- As4HgIn4Se (space group R3m, #160), at 600 K: r2SCAN+rVV10 median vg (heat carriers, lowest-κ direction) 1.6 km/s, median heat-carrier lifetime in the least thermally conductive direction 6.8 ps
- Na2O6PtTe (space group P-31c, #163), at 300 K: r²SCAN κ-weighted median phonon group velocity for transport along the most conductive direction 2.4 km/s, median relaxation time τ of the heat carriers in the direction of maximum thermal conductivity 10 ps
- FMnO (space group C2/m, #12), at 600 K: r2SCAN+U κ-weighted median phonon group velocity for transport along the most conductive direction 3.2 km/s, median relaxation time τ of the heat carriers in the direction of maximum thermal conductivity 2.1 ps
- brannerite-type MgV2O6 (space group C2/m), at 600 K: r2SCAN+rVV10 κ-weighted median phonon group velocity for transport along the most conductive direction 3.0 km/s, median relaxation time τ of the heat carriers in the direction of maximum thermal conductivity 0.89 ps